Simulation summary

PET-OMat-S+D3(BJ) (machine-learned potential) predicts that GeSSe (P3m1, No. 156) has a conventional cell volume (3 atoms) of 63.88 Å³.
DFT-PBEsol gives GaSb (gallium antimonide) (R-3m, No. 166) a conventional cell volume (hexagonal axes) of 345.2 Å³ and a number of atoms in the cell of 12.